First-principles data

C₈H₁₂O₂ in P2₁ was studied in r2SCAN+rVV10, where its elastic stiffness constant C44 equals 4.0 GPa, its elastic stiffness constant C55 equals 8.9 GPa, its elastic stiffness constant C66 equals 9.7 GPa, its elastic stiffness constant C15 equals 9.8 GPa, its elastic stiffness constant C25 equals 1.5 GPa and its elastic stiffness constant C35 equals 0.3 GPa.
ZnMg₂O₃ in P3̄m1 was studied in DFT-r2SCAN, where its elastic stiffness constant C11 equals 337 GPa, its elastic stiffness constant C12 equals 100 GPa, its elastic stiffness constant C13 equals 86.7 GPa, its elastic stiffness constant C33 equals 352 GPa, its elastic stiffness constant C44 equals 87.4 GPa and its elastic stiffness constant C14 equals -26.2 GPa.
ThCaBr₆ in Pmma was studied in r2SCAN+rVV10, where its elastic stiffness constant C44 equals 10.5 GPa, its elastic stiffness constant C55 equals 7.2 GPa and its elastic stiffness constant C66 equals 19.1 GPa.
tin(II) phenylphosphonate (C₆H₅O₃PSn) in Cc was studied in r2SCAN+rVV10 and r2SCAN, where its elastic stiffness constant C44 equals 11.9 GPa, its elastic stiffness constant C55 equals 17.1 GPa, its elastic stiffness constant C66 equals 11.0 GPa, its elastic stiffness constant C15 equals 5.4 GPa, its elastic stiffness constant C25 equals 1.9 GPa and its elastic stiffness constant C35 equals 4.2 GPa.
Within DFT-r2SCAN, GaPdV₆ in Pm3̄ is found to have an elastic stiffness constant C11 of 307 GPa, an elastic stiffness constant C12 of 81.6 GPa and an elastic stiffness constant C44 of 69.5 GPa.
Within DFT-r2SCAN, In₄Mg₄Ca₅ in I4/m is found to have an elastic stiffness constant C16 of 6.2 GPa.
Y8CSe3S3 in R-3m was studied in DFT-r2SCAN, where its elastic stiffness constant C11 equals 150 GPa, its elastic stiffness constant C12 equals 41.0 GPa, its elastic stiffness constant C13 equals 54.7 GPa, its elastic stiffness constant C33 equals 133 GPa, its elastic stiffness constant C44 equals 63.9 GPa and its elastic stiffness constant C14 equals -19.3 GPa.
TiZr₃Sb₂P₂ in P3m1 was studied in DFT-r2SCAN, where its elastic stiffness constant C11 equals 185 GPa, its elastic stiffness constant C12 equals 74.4 GPa, its elastic stiffness constant C13 equals 90.3 GPa, its elastic stiffness constant C33 equals 205 GPa, its elastic stiffness constant C44 equals 112 GPa and its elastic stiffness constant C14 equals 3.4 GPa.
Within DFT-r2SCAN, Ga₄PdIrY₂ in Amm2 is found to have an elastic stiffness constant C11 of 145 GPa, an elastic stiffness constant C12 of 112 GPa, an elastic stiffness constant C13 of 59.4 GPa, an elastic stiffness constant C22 of 201 GPa, an elastic stiffness constant C23 of 85.7 GPa and an elastic stiffness constant C33 of 169 GPa.
Ag₃LaS₃ in R3̄ was studied in DFT-r2SCAN, where its elastic stiffness constant C15 equals -4.1 GPa.
Within DFT-r2SCAN, Ag₂P₂O₇ in C2/m is found to have an elastic stiffness constant C46 of 21.0 GPa.
Within DFT-r2SCAN, SnK₂P₂O₇ in P2₁/c is found to have an elastic stiffness constant C44 of 16.4 GPa, an elastic stiffness constant C55 of 22.6 GPa, an elastic stiffness constant C66 of 13.1 GPa, an elastic stiffness constant C15 of 10.2 GPa, an elastic stiffness constant C25 of 0.1 GPa and an elastic stiffness constant C35 of 9.7 GPa.
Within DFT-r2SCAN, AgCa₅O₆ in C2/m is found to have an elastic stiffness constant C11 of 187 GPa, an elastic stiffness constant C12 of 69.3 GPa, an elastic stiffness constant C13 of 66.6 GPa, an elastic stiffness constant C22 of 223 GPa, an elastic stiffness constant C23 of 75.6 GPa and an elastic stiffness constant C33 of 206 GPa.
Within r2SCAN+rVV10, Pd₂CaBa₃ in C2/m is found to have an elastic stiffness constant C46 of 1.5 GPa.
Sc3CuAl2 in P4/mmm was studied in DFT-r2SCAN, where its elastic stiffness constant C11 equals 131 GPa, its elastic stiffness constant C12 equals 51.0 GPa, its elastic stiffness constant C13 equals 74.5 GPa, its elastic stiffness constant C33 equals 108 GPa, its elastic stiffness constant C44 equals 80.3 GPa and its elastic stiffness constant C66 equals 74.5 GPa.
Ga₄Ba₃Si₂ in C2/m was studied in DFT-r2SCAN, where its elastic stiffness constant C11 equals 92.4 GPa, its elastic stiffness constant C12 equals 22.2 GPa, its elastic stiffness constant C13 equals 24.4 GPa, its elastic stiffness constant C22 equals 113 GPa, its elastic stiffness constant C23 equals 23.0 GPa and its elastic stiffness constant C33 equals 101 GPa.
WC-type zirconium monotelluride was studied in DFT-r2SCAN, where its elastic stiffness constant C11 equals 137 GPa, its elastic stiffness constant C12 equals 62.8 GPa, its elastic stiffness constant C13 equals 80.8 GPa, its elastic stiffness constant C33 equals 200 GPa and its elastic stiffness constant C44 equals 103 GPa.
Within r2SCAN+rVV10, BaSiP2 in C2/c is found to have an elastic stiffness constant C46 of 0.6 GPa.
Within DFT-r2SCAN, AuMg₂Sr₂ in C2/c is found to have an elastic stiffness constant C46 of 1.6 GPa.
Within r2SCAN+U, manganese tantalate (MnTa₂O₆) in P4₂/mnm is found to have an elastic stiffness constant C11 of 254 GPa, an elastic stiffness constant C12 of 166 GPa, an elastic stiffness constant C13 of 138 GPa, an elastic stiffness constant C33 of 391 GPa, an elastic stiffness constant C44 of 77.1 GPa and an elastic stiffness constant C66 of 186 GPa.
AuBaGe₃ in I4mm was studied in DFT-r2SCAN, where its elastic stiffness constant C11 equals 116 GPa, its elastic stiffness constant C12 equals 52.1 GPa, its elastic stiffness constant C13 equals 42.8 GPa, its elastic stiffness constant C33 equals 115 GPa, its elastic stiffness constant C44 equals 45.5 GPa and its elastic stiffness constant C66 equals 36.9 GPa.
Within r2SCAN+rVV10, AlScBa₂Te₅ in Cmc2₁ is found to have an elastic stiffness constant C11 of 73.8 GPa, an elastic stiffness constant C12 of 19.3 GPa, an elastic stiffness constant C13 of 26.5 GPa, an elastic stiffness constant C22 of 42.8 GPa, an elastic stiffness constant C23 of 26.4 GPa and an elastic stiffness constant C33 of 46.6 GPa.
Os₂Hf Laves phase was studied in DFT-r2SCAN, where its elastic stiffness constant C11 equals 451 GPa, its elastic stiffness constant C12 equals 219 GPa, its elastic stiffness constant C13 equals 215 GPa, its elastic stiffness constant C33 equals 411 GPa and its elastic stiffness constant C44 equals 78.8 GPa.
YTeI in Pmmn was studied in r2SCAN+rVV10, where its elastic stiffness constant C44 equals 9.8 GPa, its elastic stiffness constant C55 equals 8.1 GPa and its elastic stiffness constant C66 equals 16.2 GPa.